{"formula": "Rb₂CaMgF₆ (rubidium calcium magnesium fluoride)", "sg": "Fm-3m, no. 225", "xc": "r2SCAN+D3(BJ)", "lowest Γ-point phonon frequency excluding acoustic modes (imaginary reported as negative) [cm^-1]": 85.95, "direction-averaged optical dielectric constant": 2.130, "mean long-wavelength refractive index": 1.460, "optical birefringence (extraordinary minus ordinary)": 0.000}
{"formula": "Sc4NS3", "sg": "Cmmm", "xc": "DFT (r2SCAN)", "G-modulus [GPa]": 82.4, "elastic modulus [GPa]": 201, "Poisson coefficient": 0.22, "density ρ [g cm⁻³]": 3.73, "bulk modulus −V(∂P/∂V) [GPa]": 119, "universal anisotropy factor AU": 0.25}
{"formula": "AgAlSeS", "sg": "Pmm2, no. 25", "xc": "hybrid DFT (HSE06)", "theoretical minimum direct band gap [eV]": 2.01}
{"formula": "W₂CrFe intermetallic", "sg": "Fm-3m, no. 225", "xc": "DFT-LDA", "lowest Γ-point phonon frequency excluding acoustic modes (imaginary reported as negative) [cm^-1]": 159.7}
{"formula": "SrNb₈O₁₄ (strontium niobium oxide)", "sg": "Pbam, no. 55", "xc": "DFT (r2SCAN)", "RMS atomic displacement (Sr, a axis, 298 K) [Å]": 0.097, "root-mean-square displacement of strontium atoms along b at 298 K [Å]": 0.115, "root-mean-square displacement of strontium along the c axis at 298 K [Å]": 0.140, "RMS atomic displacement (Nb, a axis, 298 K) [Å]": 0.056, "root-mean-square displacement of niobium atoms along b at 298 K [Å]": 0.052, "root-mean-square displacement of niobium along the c axis at 298 K [Å]": 0.052}
{"formula": "Ba₃SnS₄ (barium tin sulfide)", "sg": "Pm-3m, no. 221", "xc": "r2SCAN+rVV10", "⟨q_Bader⟩(Ba) [e]": 1.46, "⟨q_Bader⟩(Sn) [e]": 0.96, "⟨q_Bader⟩(S) [e]": -1.33}
{"formula": "Ca₂Au₂In intermetallic", "sg": "Immm, no. 71", "xc": "DFT (r2SCAN)", "ε′(633 nm)": -15, "imaginary part of the dielectric function at 633 nm": 7.7}
{"formula": "Ta4W", "sg": "I4/m", "xc": "DFT (r2SCAN)", "imaginary part of the dielectric function at 633 nm": 14}